Simulation summary

* trigonal GaVTiC (space group P3̄m1, trigonal): r2SCAN, quasi-harmonic to first order thermal expansion along c at 300 K by r2SCAN 5.7 10⁻⁶/K